Simulation summary

KH2C10O8S4 (P-1) was studied in r2SCAN meta-GGA, where its isochoric heat capacity (50 K) equals 90 J/(mol K), its isochoric heat capacity (100 K) equals 168 J/(mol K), its isochoric heat capacity (200 K) equals 270 J/(mol K), its isochoric heat capacity (298 K) equals 342 J/(mol K), its isochoric heat capacity (600 K) equals 482 J/(mol K) and its isochoric heat capacity (1000 K) equals 558 J/(mol K). CaGa4PdRh2 (R-3m) was studied in r2SCAN meta-GGA, where its energy above hull equals 102 meV/atom, its cohesive energy equals 4.18 eV/atom, its states at Fermi level equals 0.44 per eV per atom, its unenhanced Sommerfeld coefficient equals 8.32 mJ/(mol K²) and its density equals 7.64 g/cm³. Within r2SCAN meta-GGA, RuSSb (P2_1/c) is found to have an isochoric heat capacity (50 K) of 11.4 J/(mol K), an isochoric heat capacity (100 K) of 35.1 J/(mol K), an isochoric heat capacity (200 K) of 59.1 J/(mol K), an isochoric heat capacity (298 K) of 66.9 J/(mol K), an isochoric heat capacity (600 K) of 72.6 J/(mol K) and an isochoric heat capacity (1000 K) of 74.1 J/(mol K). Within r2SCAN meta-GGA, CoCuPt2Ti2Zn2 (P-4m2) is found to have an energy above hull of 0.0 meV/atom, a cohesive energy of 4.64 eV/atom, a states at Fermi level of 0.49 per eV per atom, an unenhanced Sommerfeld coefficient of 9.12 mJ/(mol K²), a density of 11.01 g/cm³ and a formation energy with spin-orbit coupling of -0.593 eV/atom.